First-principles data

When conduction-band electrons in Li2 O11 Ta4 (No. 167) is calculated with r2SCAN with spin–orbit coupling, the highest power factor over relaxation time (300 K) is 16 ×10¹⁰ W/(m K² s), the highest power factor over relaxation time (600 K) is 21 ×10¹⁰ W/(m K² s) and the highest power factor over relaxation time (900 K) is 21 ×10¹⁰ W/(m K² s).
When amorphous Al65Si35 oxynitride with 48% N is calculated with r2SCAN+rVV10 (remark: a learned potential made the glass), the density is 3.05 g/cm³.
We ran r²SCAN on C1 Ti1 Zr1 (No. 160) and found that its volume is 15.2 Å³/atom.
When As4 Sr3 Ta1 (No. 62) is calculated with r2SCAN+rVV10, the calculated band gap is 0.00 eV.
We ran AM05 on ordered Ga<sub>0.25</sub>Al<sub>0.75</sub>As (No. 156) and found that its calculated widest gap near the Fermi level is 1.090 eV and its calculated gap between filled and empty levels is 1.090 eV. In experiments on Ga0.25Al0.75As (alloy, F-43m), the band gap is 2.0 eV (300 K, indirect, Schottky barrier photoresponse).
When TbHg (Pm-3m) is calculated with r²SCAN, the elastic constant (C11) is 98.6 GPa, the elastic constant (C12) is 61.7 GPa and the elastic constant (C44) is 36.9 GPa.
When B<sub>i</sub> migration in Ga1 Sb1 (charge state +1) is calculated with r²SCAN, the migration barrier (in all three dimensions) is 0.76 eV.
When Ba2 Lu2 O5 (No. 123) is calculated with r²SCAN, the electron effective mass is 0.71 m_e.
We ran r2SCAN+rVV10 on Mn1 Pt1 S4 (No. 12) (300 K) and found that its median speed (heat carriers along the best direction) is 2.5 km/s and its median lifetime (heat carriers along the best direction) is 36 ps.
When amorphous Ge38Si20Te23.1Se18.9 is calculated with a learned potential, the density is 4.469 g/cm³, the number density is 34.67 atoms/nm³ and the mean coordination is 3.187.
When InAl2BP4 (R3m) (at 4 GPa) is calculated with PBEsol+D3 (remark: doubtful: the gap is so narrow that the bands may be crossed or inverted), the calculated smallest direct gap is 0.147 eV.
We ran r²SCAN on La2 O1 Se2 (No. 14) and found that its energy above hull is 0.0 meV/atom, its cohesive energy is 6.03 eV/atom and its density is 6.05 g/cm³.
When B1 Rh3 U1 (No. 221) is calculated with r²SCAN, the formation energy is -0.69 eV/atom.
When Ba2 Ca1 P2 (No. 36) is calculated with HSE06, the volume is 33.8 Å³/atom.
We ran r2SCAN+rVV10 on ordered TeBr<sub>0.5</sub>Cl<sub>0.5</sub> (No. 12) and found that its energy above hull is 22 meV/atom, its cohesive energy is 2.32 eV/atom, its density is 4.87 g/cm³ and its formation energy with spin-orbit coupling is -0.363 eV/atom.
We ran r²SCAN on Ir1 Ni5 (No. 8) and found that its resistivity times mean free path along worst axis is 11.8 ×10⁻¹⁶ Ω m² and its spin polarisation of current is 31 %.
We ran r²SCAN on a (1 1 0)-oriented Al1 Co1 Ru1 Ti1 surface (No. 216) (10.4 Å thin film) and found that its work function is 4.49 eV.
When a (1 1 0)-oriented Ag4 Cu1 Zn5 surface (No. 123) (8.3 Å thin film) is calculated with HSE06 (remark: doubtful: it includes the strain energy of another functional's geometry), the surface energy is 0.98 J/m2.
We ran MACE-MPA-0 (machine-learned potential) on Al1 O3 Ti1 (No. 148) (ε<sub>biax</sub> = +1% in the (0001) plane, all other strains zero) (remark: without LO-TO splitting) and found that its highest zone-center phonon is 670 cm-1.
We ran r2SCAN+rVV10 on Mn1 Na4 Pu3 Se8 (No. 166) and found that its spin polarisation of current is 100 %.
We ran PET-OMAD-S (machine-learned potential) on As1 Bi3 Ge2 Zn2 (No. 5) and found that its formation energy is 0.12 eV/atom.
We ran r2SCAN+rVV10 on a neutral P vacancy (next to 4 Ga) in In3Ga5P2Sb6 (Pmm2) (32-atom cell) (remark: doubtful) and found that its net spin moment of the cell is 0.445 μB and its largest spin moment on one atom is 0.041 μB.
When F8 K1 Pu1 Sn2 (No. 2) is calculated with r²SCAN, the site moments (Pu) is 4.32 μB.
When O6 Pt1 Sr2 Zn1 (No. 148) is calculated with r²SCAN, the sizes of spin moments (with spin-orbit coupling, Pt) is 0.45 μB, the sizes of spin moments (with spin-orbit coupling, O) is 0.14 μB and the net spin moment (with spin-orbit coupling) is 1.53 μB per formula unit.